Computed values

1. LiInNb2N4 (F222): DFT-PBEsol cell volume (Z = 4) 337.3 Å³
2. Ta₃Ru₄Al (P4/mmm): DFT-PBEsol conventional cell volume 119.6 Å³, number of atoms in the cell 8
3. ordered Hf₀.₂₅Zr₀.₇₅Cu (Cm): DFT-r2SCAN unit cell volume 275.4 Å³, number of atoms in the cell 16
4. La₂FeScO₆ (P4/mmm): MACE-MPA-0 (machine-learned potential) unit-cell volume 128.4 Å³, number of formula units Z 1
5. NbW₇ (Im3̄m): DFT-r2SCAN unit cell volume (Z = 2) 257.6 Å³
6. ordered Hf₀.₅Ti₀.₅PtW (Imm2): r²SCAN+rVV10 unit cell volume (12 atoms) 204.3 Å³, volume per atom 17.02 Å³
7. Bi₅SbSe₆ (P3m1): DFT (LDA) volume of the unit cell 335.7 Å³, number of formula units Z 1, volume per atom 27.98 Å³
8. ordered SrHf₀.₅Ti₀.₅O₃ (Amm2): DFT-r2SCAN cell volume 261.0 Å³, number of atoms in the cell 20
9. InGaSSe (P-3m1): PBE+D3(BJ) cell volume 201.7 Å³, number of atoms in the cell 8, volume per atom 25.21 Å³
10. NiPt6Zn2 (Amm2): DFT-r2SCAN conventional cell volume 516.2 Å³, number of formula units Z 4
11. TlCaF5·H2O (Cm): r²SCAN+rVV10 volume of the conventional unit cell (20 atoms) 243.6 Å³
12. monoclinic Na₂CO₃: PET-MAD-S 1.6 (machine-learned potential) conventional cell volume 268.9 Å³, number of formula units Z 4
13. CuFeBr₄ (P4̄2c): DFT-HSE06 unit cell volume 431.5 Å³, number of atoms in the cell 12
14. NiPt (R3̄m): PET-OMat-S (machine-learned potential) unit cell volume (hexagonal axes, 6 atoms) 80.77 Å³
15. Ga₄AlN₄As (I4̄m2): SevenNet-0 (machine-learned potential) (remark: doubtful: it relaxed to a cell whose proportions differ from the given one's by over 8%) volume of the unit cell 270.8 Å³, number of formula units Z 2
16. TiSe2 (R-3m): rVV10 cell volume (hexagonal axes) 208.4 Å³, number of formula units Z 3
17. SrAg₂SnGe (Imm2): DFT-PBEsol unit-cell volume 225.6 Å³, number of formula units Z 2
18. Th₂Sc (I4/mmm): DFT-PBEsol cell volume V (Z = 2) 170.2 Å³
19. CuCdPtO₄ (P2/m): r²SCAN+rVV10 conventional cell volume (Z = 1) 81.97 Å³
20. LaCuAl3 (Fmm2): DFT-r2SCAN unit cell volume (Z = 4) 392.0 Å³, volume per atom 19.60 Å³
21. Ni₂AgGa (I4/mmm): PET-OMat-S (machine-learned potential) unit cell volume (Z = 2) 105.7 Å³
22. NiPtO₄ (Cmmm): r²SCAN+U volume of the conventional unit cell 125.4 Å³, number of formula units Z 2
23. TaVSi (P4/nmm): DFT-PBEsol cell volume V 85.84 Å³, number of atoms in the cell 6, volume per atom 14.31 Å³
24. Ta₂Ga₃ (P4/m): DFT-PBE unit cell volume (10 atoms) 164.7 Å³